Computed values

## GaGe3N5 (P6_3/m, hexagonal)
DFT (r2SCAN) results
theoretical Eg (direct): 2.10 eV

## Sn2CuAu2Ni (Immm, orthorhombic)
DFT (PBEsol) results
lattice parameter along the a axis: 3.922 angstrom
cell length b: 4.161 angstrom
unit cell dimension c: 12.71 angstrom
density: 12.07 g/cm^3
average nearest-neighbor distance: 2.660 angstrom

## In3C (P-3m1, trigonal)
DFT (r2SCAN) results
density: 7.23 g/cm^3
cohesive energy of the solid: 3.08 eV per atom
electronic DOS g(EF): 0.304 per eV per atom

## amorphous Sr45Si39Al16 oxide
a learned potential results
density: 3.492 g/cm^3
atomic number density ρ0: 66.407 atoms/nm³
average coordination number of the cations: 5.307